Simulation summary

## orthorhombic GeC₂O₆ (C222)
MACE-MPA-0 (machine-learned potential) results
volume of the unit cell (18 atoms): 193.8 Å³

## InGa5As6 (P3m1)
PBEsol results
volume of the unit cell (Z = 1): 283.0 Å³
volume per atom: 23.58 Å³

## monoclinic Al₂YAsSe₆ (Pc)
r2SCAN+rVV10 results
volume of the unit cell: 532.2 Å³
number of formula units Z: 2

## tetragonal NbTaPbBaO₆ (I4/mmm)
r2SCAN results
volume of the unit cell (Z = 4): 543.4 Å³
volume per atom: 13.59 Å³

## monoclinic Pb₄SSe₂Te (C2/m)
PBEsol results
volume of the unit cell: 460.4 Å³
number of formula units Z: 2
volume per atom: 28.77 Å³

## orthorhombic Te₂V₂O₉ (Fdd2)
PBEsol results
volume of the unit cell: 1333 Å³
number of formula units Z: 8
volume per atom: 12.82 Å³

## rhombohedral Mg₃Hg₂S₅ (R3m)
HSE06 results
volume of the unit cell (hexagonal axes): 719.2 Å³
number of formula units Z: 3
volume per atom: 23.97 Å³

## tetragonal Li₄PoTe (P4/mmm)
HSE06 results
volume of the unit cell (6 atoms): 142.3 Å³